Simulation summary

Task: estimate the r2SCAN meta-GGA result for LaAsP4 (120) [P21/m].
Answer: surface energy 0.72 J/m2

Task: estimate the r2SCAN+rVV10 result for InVTi2 [P4/mmm].
Answer: largest atomic moment 1.50 μB, magnetisation 0.00 T, size of the spin polarisation at Fermi level 0.00 % and lead of parallel spins over the best other order -20 meV per magnetic atom

Q: What does r2SCAN+rVV10 give for PaNaSe2 [R-3m]?
A: The unscreened plasma energy of free electrons is 1.17 eV, the lowest plasmon is 15.04 eV, the sunlight absorbed by an opaque piece is 73 %, the daylight through a 10 nm film is 80 % and the mean interband ε2 from 800 to 2500 nm is 9.6.

Task: estimate the r2SCAN with HSE06 band edges result for N on S's site in Ag3PS4 [Pmn21] (site 2a at 0 0.08 0.6).
Answer: unpaired electrons (charge +1) 0.00, unpaired electrons (charge 0) 1 and unpaired electrons (charge -1) 0.00